With hybrid DFT (HSE06), we obtain for Cs3Ca2H7 [Cmmm, #65] a calculated Eg^dir of 3.88 eV and a calculated band gap with SOC of 3.78 eV.
Calculations on CuC8H16S4I [I4, #79] with r²SCAN+rVV10 shifted to the HSE06 gap yield a n∞ of 1.85, an ε∞ of 3.44, a real part of the complex refractive index at 589 nm of 1.89, a static electronic birefringence of 0.000, a birefringence (λ = 589 nm) of 0.000 and a V-number of 35.
With DFT (r2SCAN), we obtain for MgCoRu2C [P4/mmm, #123] an average Bader volume of Mg of 5.2 Å3, an average Bader volume of Co of 12.3 Å3, an average Bader volume of Ru of 18.3 Å3 and an average Bader volume of C of 7.8 Å3.
With DFT (r2SCAN), we obtain for HfFeGe2 [P4/nmm] an electron occupation of the 5d subshell per hafnium atom of 3.2, an occupied Hf 5d band center relative to the Fermi level of -2.59 eV, an electron occupation of the 3d subshell per iron atom of 6.7, an occupied Fe 3d band center relative to the Fermi level of -2.91 eV, an electron occupation of the 4s subshell per germanium atom of 1.3 and an occupied Ge 4s band center relative to the Fermi level of -8.94 eV.
With DFT (r2SCAN), we obtain for RbGa3 [I-4m2] (at 600 K) a κph ∥ a of 0.79 W m⁻¹ K⁻¹, a LTC along the b-axis of 0.79 W m⁻¹ K⁻¹ and a κph ∥ c of 0.90 W m⁻¹ K⁻¹.
Calculations on LaRh3 [R-3m, #166] with DFT (r2SCAN) yield an orbital-resolved DOS at EF for La 5d (eV⁻¹ per La atom) of 0.32, an orbital-resolved DOS at EF for La 4f (eV⁻¹ per La atom) of 0.056 and an orbital-resolved DOS at EF for Rh 4d (eV⁻¹ per Rh atom) of 1.07.
Calculations on a cubic LaSn3(110)/cubic BaNbO3(110) junction with r²SCAN+rVV10 yield a work of interfacial separation of 1.15 J m-2, a minimum distance across the interface d_min of 2.30 Å and a Φ(LaSn3) − Φ(BaNbO3) of 0.28 eV.
With DFT (LDA), we obtain for Sr2AlAsO6 [Fm-3m, #225] ([111] axis strained uniaxially by +2%) a calculated Eg (direct) of 0.975 eV.